Computed values

With r²SCAN, we obtain for tetragonal La2PtCu3As4 in P-4m2, #115 a cell volume of 187.2 Å³, a number of atoms in the cell of 10 and a volume per atom of 18.72 Å³.
Calculations on Sc3Se3S in P-1 with r²SCAN+rVV10 yield a conventional cell volume of 304.8 Å³ and a number of formula units Z of 2.
With GGA-PBEsol, we obtain for orthorhombic AgAlSeS in I2_12_12_1, #24 a unit cell volume of 356.3 Å³, a number of atoms in the cell of 16 and a volume per atom of 22.27 Å³.
Calculations on monoclinic Ti4NbWAl6 in C2/m, #12 with HISS yield a unit cell volume (24 atoms) of 378.3 Å³.